Computed values

anti-K2NiF4-type Sr4P2O, hole carriers; HSE06 + spin-orbit coupling; Seebeck coefficient (1e+18 cm⁻³ doping, 900 K) 750 uV/K; Seebeck coefficient (1e+19 cm⁻³ doping, 900 K) 552 uV/K; Seebeck coefficient (1e+20 cm⁻³ doping, 900 K) 354 uV/K; Seebeck coefficient (1e+21 cm⁻³ doping, 900 K) 168 uV/K
trigonal VHf2N3 in P-3m1, (10-10) face, d_slab = 10.8 Å; DFT (PBEsol) (remark: doubtful); specific surface energy 2.61 J m-2
tetragonal Mg5Sc4La in P4/mmm; DFT (r2SCAN); NN Sc–Mg separation 3.11 Å; NN La–Mg separation 3.48 Å
monoclinic Sc6SeS5 in C2/m; DFT (r2SCAN); C11 171 GPa; C12 58.5 GPa; C13 75.7 GPa; C22 172 GPa; C23 74.2 GPa; C33 155 GPa
cubic ZnRh2V in Fm-3m; DFT (r2SCAN); unscreened free-electron (Drude) plasma energy 2.62 eV; lowest plasmon energy 12.85 eV; solar absorptance at zero transmittance 42 %; daylight transmittance of a 10 nm film 15 %; average imaginary part of the interband relative permittivity (800–2500 nm) 38
orthorhombic AlRu4Ti3 in Pmmm; DFT (r2SCAN); EPC constant λ 0.127; electronic mean free path ℓ at 300 K 24.21 nm
orthorhombic ZrCd2O4 in Imma, lattice parameters set to Mg2ZrO4 values; r²SCAN+D3(BJ); lowest q = 0 optical phonon frequency ν_opt (minus sign if imaginary) -79.00 cm-1; direction-averaged optical dielectric constant 4.336; long-wavelength index of refraction (isotropic average) 2.082
tetragonal Zn2SrBaF8 in I-4; DFT (r2SCAN); frequency ω of the strongest infrared-active mode 425 cm-1; integrated molar absorption coefficient of the strongest IR band 686 km/mol; combined IR intensity of all vibrational modes 2485 km/mol; highest polar longitudinal optical phonon frequency 502 cm-1
tetragonal GaSc2Ge2 in P4/mbm; DFT (r2SCAN); magnitude of the Ga quadrupole coupling constant 14.9 MHz; max. NQR freq. (Ga) 7.44 MHz; EFG Vzz (Ge) -10.8 ×10²¹ V/m²; EFG asymmetry parameter η at the Ge site 0.08; magnitude of the Ge quadrupole coupling constant 51.3 MHz; max. NQR freq. (Ge) 8.54 MHz
monoclinic AuLa6As5 in C2/m; r²SCAN+rVV10; C46 18.4 GPa
amorphous Al20La20O60, Sb_Al center, site average; hybrid DFT (HSE06) (remark: this method failed its lab check; a learned potential made the glass); (2+/0) transition level above the valence band 2.40 eV; (2+/0) transition level below the conduction band 2.87 eV
Na2UO4 in Pbca; DFT (r2SCAN); net spin moment 0.00 μB per atom
rhombohedral SnAg2Ca4 in R-3m; DFT (r2SCAN); interband contribution to ε2 at 3 eV 5.3; interband contribution to ε2 at 5 eV 4.3
Ca2AlNbO6 in P21/c, electrons; HSE06 + spin-orbit coupling; Seebeck coefficient (1e+18 cm⁻³ doping, 900 K) -807 uV/K; Seebeck coefficient (1e+19 cm⁻³ doping, 900 K) -608 uV/K; Seebeck coefficient (1e+20 cm⁻³ doping, 900 K) -411 uV/K; Seebeck coefficient (1e+21 cm⁻³ doping, 900 K) -222 uV/K
monoclinic ZnPtCa2 in P2_1/m; DFT (r2SCAN); EFG Vzz (Zn) 6.93 ×10²¹ V/m²; EFG asymmetry parameter η at the Zn site 0.66; magnitude of the Zn quadrupole coupling constant 20.4 MHz; max. NQR freq. (Zn) 5.71 MHz
tetragonal copper indium ditelluride (CuInTe2) in I-42d, uniaxial strain ε = -1% along [100]; PET-OMAD-S (machine-learned potential) (remark: without LO-TO splitting); highest Γ-point phonon frequency 183 cm-1
monoclinic FeMnS3 in P2_1/m; hybrid DFT (HSE06); calculated smallest direct gap 0.35 eV
trigonal lanthanum oxyselenide (La2O2Se) in P-3m1; DFT (r2SCAN); bulk elastic modulus 97 GPa
orthorhombic trinickel bis(arsenate); r²SCAN+U; Ni-projected ⟨ωph⟩ 225 cm-1; As-projected ⟨ωph⟩ 329 cm-1; O-projected ⟨ωph⟩ 484 cm-1
K2TeI6 in Fm-3m; hybrid DFT (HSE06); effective mass of electrons 0.29 m_e
InNb3S6 in P63/mcm; hybrid DFT (HSE06); bandgap calculated with spin–orbit coupling (SOC) 0.00 eV
monoclinic Sc6SiS5 in C2/m; DFT (r2SCAN); intrinsic resistivity at 300 K 24.0 μΩ cm
rhombohedral Ga2Cu4Sc in R-3m; DFT (r2SCAN); magnitude of the Ga quadrupole coupling constant 5.62 MHz; max. NQR freq. (Ga) 2.81 MHz
Ti3NbNi2 in P4/mmm; PET-OMat-S (machine-learned potential); lowest q = 0 optical phonon frequency ν_opt (minus sign if imaginary) 89.76 cm-1